[r2SCAN meta-GGA] Na2SnCO7S (P21/m, monoclinic): formation energy relative to the convex hull = 88 meV atom⁻¹, cohesive energy per atom = 4.69 eV per atom, mass per unit volume = 3.01 g/cm³, energy of formation including the spin-orbit interaction = -1.696 eV per atom
[r2SCAN meta-GGA] VTaLi2Se4 (P-6m2, hexagonal): DOS at the Fermi level = 0.16 per eV per atom
[r2SCAN meta-GGA] TiN (Fm-3m), C migration by the vacancy mechanism, rock-salt, on N's site, paired with a vacancy of N: three-dimensional migration energy = 4.54 eV, energy of the highest-lying transition state in which the impurity atom moves = 4.54 eV
[r2SCAN meta-GGA] Cu5Pd6Ge (Cmmm, orthorhombic): principal EFG component Vzz at the Ge site = -1.19 ×10²¹ V/m², Ge quadrupolar asymmetry parameter ηQ = 0.31, magnitude of e²qQ/h at the Ge site = 5.66 MHz, highest-frequency Ge NQR line = 0.936 MHz
[r2SCAN meta-GGA] Bi2Ag8Sb (C2/m, monoclinic): average distance from the Bi site to its 8 nearest neighbors = 3.041 Å
[HSE06 hybrid DFT] Si, Sn-As pair (Sn_Si–As_Si): pairing energy (EF at the VBM, positive means attraction) = 0.14 eV, pairing energy (EF at midgap, positive means attraction) = 0.14 eV, pairing energy (EF at the CBM, positive means attraction) = 0.14 eV, pairing energy (neutral defects, positive means attraction) = 0.14 eV
[HSE06 hybrid DFT] amorphous gallium-oxygen (40 at.% Ga and 60 at.% O), Ca at the Ga position, average over sites (remark: this method missed its lab check; a learned potential made the glass; only 1 of 6 sites gave a value): vertical transition level (-1 → 0) relative to the valence band maximum = 0.16 eV, E_CBM − ε_vert(-1→0) = 3.63 eV
[r2SCAN meta-GGA] ZrHfCSb (P-6m2, hexagonal): abs. cross section per particle volume (small sphere in water, 400–700 nm) = 17 μm²/μm³, abs. cross section per particle volume (small sphere in water, 700–1350 nm) = 5.6 μm²/μm³
[r2SCAN+rVV10 with HSE06 band edges] R-3m Ge4As2Te7(0001) on Pm-3m BaSnO3(100): valence band lineup (Ge4As2Te7 measured from BaSnO3) = 1.82 eV, conduction band lineup (Ge4As2Te7 measured from BaSnO3) = -0.595 eV
[r2SCAN meta-GGA] Cu2Ni2Sc3 (C2/m, monoclinic): elastic constant C44 = 65.3 GPa, elastic constant C55 = 16.9 GPa, elastic constant C66 = 35.8 GPa, elastic constant C15 = -5.2 GPa, elastic constant C25 = 4.3 GPa, elastic constant C35 = -1.4 GPa
[r2SCAN+U] Rb2MnCl2F2 (I4/mmm): magnetic moment per atom = 0.0 μ_B/atom
[r2SCAN+rVV10] cubic AgCl(100) covered by cubic KF(100): work of separation = 0.498 J m-2, minimum distance across the interface d_min = 2.64 Å, interface dipole potential = -2.33 eV
[r2SCAN+rVV10] Pm-3m PdCu3(111) on I-42m Cu2HgSiTe4(001): minimum distance across the interface d_min = 2.37 Å, interface dipole potential = 0.84 eV
[r2SCAN meta-GGA] MoCrO6 (P4/mmm, tetragonal), in the WMoO6 lattice: D(E) averaged from about 0.2 eV below to about 0.2 eV above EF = 0.505 states/eV per atom, maximum atom-resolved spin moment = 1.565 Bohr magnetons
[r2SCAN + SOC] Sn4Bi2Se7 (C2/m, monoclinic), p-type carriers (remark: The undoped crystal's own electrons and holes change the coefficient by 10 μV/K or more up to 10²⁰ per cm³ at 300 K, up to 10²⁰ at 600 K and up to 10²¹ at 900 K, and the second set's often at heavier doping and lower temperature too. Those values, of which some even have their sign reversed, hang on the overlap, and on giving electrons and holes the same relaxation time. r2SCAN can close a real gap. HSE06 gives these bands no gap): absolute Seebeck coefficient S(T = 900 K) at doping level N = 1e+18 cm⁻³ = -42 uV/K, absolute Seebeck coefficient S(T = 900 K) at doping level N = 1e+19 cm⁻³ = -40 uV/K, absolute Seebeck coefficient S(T = 900 K) at doping level N = 1e+20 cm⁻³ = -25 uV/K, absolute Seebeck coefficient S(T = 900 K) at doping level N = 1e+21 cm⁻³ = 61 uV/K
[HSE06 hybrid DFT] MgO (Fm-3m), Ga on Mg's site next to Ti on Mg's site: pairing energy (Ga_Mg^1+ + Ti_Mg^2+ → (Ga_Mg-Ti_Mg)^3+, positive means attraction) = -0.87 eV, pairing energy (Ga_Mg^1+ + Ti_Mg^1+ → (Ga_Mg-Ti_Mg)^2+, positive means attraction) = -0.41 eV, pairing energy (Ga_Mg^1+ + Ti_Mg^0 → (Ga_Mg-Ti_Mg)^1+, positive means attraction) = -0.01 eV, pairing energy (Ga_Mg^1- + Ti_Mg^0 → (Ga_Mg-Ti_Mg)^1-, positive means attraction) = 0.23 eV